DFT results

Mg2PdAu4 (I4/mmm); r2SCAN meta-GGA; reflectance (450 nm): 61 %; reflectance (550 nm): 63 %; reflectance (633 nm): 69 %; reflectance (650 nm): 70 %
In4Au2Pd3 (C2/m); r2SCAN meta-GGA; reflectance (450 nm): 56 %; reflectance (550 nm): 63 %; reflectance (633 nm): 68 %; reflectance (650 nm): 69 %
Sn4CuNiSr2 (Amm2); r2SCAN meta-GGA; reflectance (450 nm): 48 %; reflectance (550 nm): 45 %; reflectance (633 nm): 44 %; reflectance (650 nm): 45 %
SnPtCa (Pnma); r2SCAN meta-GGA; reflectance (450 nm): 42 %; reflectance (550 nm): 42 %; reflectance (633 nm): 56 %; reflectance (650 nm): 56 %
SnGa2Pt7 (I4/mmm); r2SCAN meta-GGA; reflectance (450 nm): 59 %; reflectance (550 nm): 61 %; reflectance (633 nm): 61 %; reflectance (650 nm): 62 %
SnRhBa (P2_13); r2SCAN meta-GGA; reflectance (450 nm): 43 %; reflectance (550 nm): 50 %; reflectance (633 nm): 52 %; reflectance (650 nm): 52 %
C15 Ni2Ca; r2SCAN meta-GGA; reflectance (450 nm): 43 %; reflectance (550 nm): 57 %; reflectance (633 nm): 60 %; reflectance (650 nm): 61 %
PdGeTe (Pca2_1); r2SCAN meta-GGA; reflectance (450 nm): 58 %; reflectance (550 nm): 58 %; reflectance (633 nm): 59 %; reflectance (650 nm): 59 %